Computed values

formula	functional	remark	result
Ar (100) deposited on Lu2O3 (100), lattice match 2	r2SCAN+rVV10	-	work of separation 0.283 J/m²; shortest distance across 2.95 Å; interface dipole -0.399 eV
LaMg (111) deposited on hexagonal MoS2 (0001)	r2SCAN+rVV10	this method failed a lab check: work of separation	work of separation 1.32 J/m²
HgCdTe2 (112) [zincblende (110)] deposited on CuGaS2 (110)	r2SCAN+rVV10	-	work of separation 0.261 J/m²; shortest distance across 2.47 Å; interface dipole -0.424 eV
CoSi (100) deposited on V (100)	r2SCAN+rVV10	-	work of separation 4.89 J/m²; shortest distance across 2.34 Å; contact potential 0.806 eV
Ca3GeO (100) deposited on AlF3 (10-14)	r2SCAN+rVV10	-	work of separation 1.05 J/m²; shortest distance across 2.28 Å; interface dipole -3.15 eV
P42/mnm IrO2(110) on Ccce AuSn4(010)	r2SCAN+rVV10	-	work of separation 1.83 J/m²; shortest distance across 2.10 Å; contact potential 1.77 eV
LaMg2 (100) deposited on InP (110)	r2SCAN+rVV10	this method failed a lab check: work of separation	work of separation 2.38 J/m²
P63/mmc Ti2AlC(0001) on Fm-3m HfN(100)	r2SCAN+rVV10	-	work of separation 2.64 J/m²; shortest distance across 2.64 Å; contact potential 2.54 eV
P6/mmm VB2(10-11) on R-3 CaPdF6(01-12)	r2SCAN+rVV10	this method failed a lab check: work of separation	work of separation 2.31 J/m²
PtF4 (010) deposited on SrGa4O7 (100)	r2SCAN+rVV10	-	work of separation 1.20 J/m²; shortest distance across 1.97 Å; interface dipole 4.36 eV
C2/m NbAs2(20-1) on P63/mmc InSe(0001)	r2SCAN+rVV10	this method failed a lab check: work of separation	work of separation 0.305 J/m²
Lu2Si2O7 (110) deposited on BaO (100)	r2SCAN+rVV10	-	work of separation 1.06 J/m²; shortest distance across 2.16 Å; interface dipole 3.17 eV
HfSe2 (0001) deposited on SrCO3 (100)	r2SCAN+rVV10	-	work of separation 0.25 J/m²; shortest distance across 2.96 Å; interface dipole -0.14 eV
TiSi (210) deposited on ZrGeO4 (001)	r2SCAN+rVV10	this method failed a lab check: work of separation	work of separation 1.33 J/m²
P4/nmm TmOI(001) on Fddd RuAl2(001)	r2SCAN+rVV10	-	work of separation 0.335 J/m²; shortest distance across 2.95 Å; interface dipole -1.23 eV
BeO (10-10) deposited on NaRhO2 (10-14), lattice match 3	r2SCAN+rVV10	-	work of separation 1.02 J/m²; shortest distance across 1.66 Å; interface dipole 0.636 eV